DFT (LDA) run on TaPd2Pt in I4/mmm finished: volume of the unit cell = 118.1 Å³, number of formula units Z = 2
MACE-MPA-0 (machine-learned potential) run on RbK2AgCr2O8 in P-3m1 finished: unit cell volume = 246.0 Å³, number of atoms in the cell = 14
optB88-vdW run on Sr₂LaTaO₆ in C2/m, no. 12 finished: unit cell volume (Z = 2) = 308.0 Å³, volume per atom = 15.40 Å³
DFT (r2SCAN) run on HfFe₄In in F4̄3m, no. 216 finished: unit cell volume = 347.0 Å³, number of atoms in the cell = 24